Simulation summary

GaAlN2 (P3m1) by B3LYP (remark: without LO-TO splitting) -> highest zone-center phonon 717 cm⁻¹
ZnMnZrS4 (Imma) by DFT (r2SCAN) -> bulk over shear modulus 2.43, longitudinal sound speed 5.45 km/s, transverse sound speed 2.81 km/s, mean sound speed 3.15 km/s, Debye temperature 343 K, minimum lattice thermal conductivity 0.82 W/(m K)
In3GaP4 (P-43m), interstitial In by r2SCAN with HSE06 band edges (remark: further charges may be stable) -> transition level above valence band (+1/0) 1.56 eV, transition level below conduction band (+1/0) 0.01 eV
CaNbO2N (Pmc2_1) by DFT (r2SCAN) -> shear modulus 85.2 GPa, Young's modulus 214 GPa, Poisson ratio 0.25, density 4.78 g/cm³, hydrostatic bulk modulus 142 GPa, universal anisotropy index 0.33
SrNbTeO6 (P-31c) by DFT (r2SCAN) -> electrons per atom (filled shells, Nb 4d) 2.6, band centre from the Fermi level (filled shells, Nb 4d) -5.86 eV, electrons per atom (filled shells, Te 5s) 1.1, band centre from the Fermi level (filled shells, Te 5s) -9.78 eV, electrons per atom (filled shells, Te 5p) 1.4, band centre from the Fermi level (filled shells, Te 5p) -7.73 eV
TiCu4Zn (F-43m) by DFT (r2SCAN) -> states at the Fermi level 0.26 per eV per atom
Ru2Ir (Pnma) by DFT (r2SCAN) -> volume 14 Å³ per atom
BaSr2TiO5 (Immm) by DFT (r2SCAN) -> electron effective mass 2.40 electron masses
tantalum nitride (10-11) [P-6m2] on tin sesquisulfide (001) by r2SCAN+rVV10 -> shortest distance across 2.32 Å, interface dipole -1.07 eV
Li2SnSe3 (Cc), selenium vacancy (V_Se), site at 0.12 0.1 0.37, multiplicity 4, Wyckoff letter a by r2SCAN+rVV10 with HSE06 band edges (remark: further charges may be stable) -> zero phonon line (electron capture at charge +1) 1.77 eV, relaxation energy (electron capture at charge +1) 0.69 eV, mean phonon energy (electron capture at charge +1) 22 meV, lower bound on the Huang Rhys factor (electron capture at charge +1) 31.2, classical barrier to nonradiative capture (electron capture at charge +1) 0.42 eV, emission peak if radiative (electron capture at charge +1) 1.07 eV
Sc4RhPd3 (P4/mmm) by DFT (r2SCAN) -> states at the Fermi level 0.58 per eV per atom
h-BN (P6_3/mmc), cobalt-on-boron substitution (Co_B) by hybrid DFT (HSE06) -> zero phonon line (electron capture at charge +1) 4.37 eV, relaxation energy (electron capture at charge +1) 0.43 eV, mean phonon energy (electron capture at charge +1) 115 meV, lower bound on the Huang Rhys factor (electron capture at charge +1) 3.7, classical barrier to nonradiative capture (electron capture at charge +1) 9.13 eV, emission peak if radiative (electron capture at charge +1) 3.94 eV
SrPdZn6 (P4/mmm) by DFT (r2SCAN) -> volume 19 Å³ per atom
Sr3Y8CrF32 (Pm) by r2SCAN0 -> formation energy -4.4 eV per atom
Mg2Ag5Ga4 (Immm) by DFT (r2SCAN) -> field gradient Vzz (Mg) 0.90 ×10²¹ V/m², field gradient's asymmetry (Mg) 0.55, quadrupole coupling size (Mg) 4.34 MHz, highest NQR line (Mg) 1.23 MHz, field gradient Vzz (Ga) -7.22 ×10²¹ V/m², field gradient's asymmetry (Ga) 0.07
Sr2Pd4As3 (I-4m2), +0.5% biaxial strain in the (001) plane by PET-OMat-S (machine-learned potential) -> volume 21 Å³ per atom
Cs5PtAu2 (Pbam) by DFT (r2SCAN) -> volume 45 Å³ per atom
ZnAl (P6_3/mmc) by r2SCAN+rVV10 -> volume 15 Å³ per atom
Mg2GaPN4 (Pc) by r2SCAN+rVV10 -> formation energy -1.1 eV per atom
kesterite Cu2MgSnSe4, electron transport by r2SCAN + SOC (remark: The undoped crystal's own electrons and holes change the coefficient by 10 μV/K or more up to 10¹⁸ per cm³ at 600 K and up to 10¹⁹ at 900 K, and the second set's often at heavier doping and lower temperature too. Those values hang on the gap, and on giving electrons and holes the same relaxation time. r2SCAN usually makes a gap too narrow. HSE06 gives these bands a gap of 0.93 eV) -> highest power factor over relaxation time (with a coefficient of at least 100 microvolt per K, 300 K) 0.93 ×10¹⁰ W/(m K² s), highest power factor over relaxation time (with a coefficient of at least 100 microvolt per K, 600 K) 12 ×10¹⁰ W/(m K² s)
Ti5Cu3Co2 (P3m1) by DFT (PBEsol) -> calculated band gap 0.0 eV
In2Se5S (P1), uniaxial strain ε = +2% along [001] by r2SCAN+D3(BJ) -> volume 28 Å³ per atom
tetragonal Rb2KScF6 by DFT (r2SCAN) -> electron effective mass 0.54 electron masses
Ti6Ir7Ga16 (Fm-3m) by DFT (r2SCAN) -> field gradient Vzz (Ti) 3.76 ×10²¹ V/m², field gradient's asymmetry (Ti) 0.00, quadrupole coupling size (Ti) 22.5 MHz, highest NQR line (Ti) 4.82 MHz
Bi6GaNb3O18 (P1) by DFT (r2SCAN) -> elastic constant (C45) 1.0 GPa, elastic constant (C46) -0.4 GPa, elastic constant (C56) -4.0 GPa
VB3 (C2/m) by DFT (r2SCAN) -> elastic constant (C11) 684 GPa, elastic constant (C12) 99.3 GPa, elastic constant (C13) 169 GPa, elastic constant (C22) 581 GPa, elastic constant (C23) 119 GPa, elastic constant (C33) 481 GPa
Y3Rh2Au (P4/mmm) by DFT (r2SCAN) -> elastic constant (C11) 148 GPa, elastic constant (C12) 91.6 GPa, elastic constant (C13) 82.7 GPa, elastic constant (C33) 154 GPa, elastic constant (C44) 33.7 GPa, elastic constant (C66) 33.0 GPa
L21 MnCo2Si, (001)-plane biaxial strain: -0.5% by DFT (PBEsol) -> magnetic moment 1.2 μB per atom; vs experiment: unstrained MnCo2Si (L2_1 Heusler, Fm-3m): saturation moment per atom = 1.25 μB
In3GaAl2N6(100) slab (C2), 14.9 Å thick film by DFT (PBEsol) -> calculated smallest direct gap 0.953 eV
TiIrNi2Ge2 (P4mm) by hybrid DFT (HSE06) -> formation energy -0.4 eV per atom
LuSBr (Pmmn) by r2SCAN+rVV10 -> mean Bader basin volume (Lu) 13.8 Å³, mean Bader basin volume (S) 30.3 Å³, mean Bader basin volume (Br) 38.3 Å³
LaAl0.75Sc0.25O3/Ba0.5Sr0.5TiO3 heterojunction, coherently strained to (001)-oriented SrTiO3 by a dielectric-dependent hybrid + SOC (remark: this method failed a lab check: barrier for electrons) -> electron barrier from the first layer into the second -2.54 eV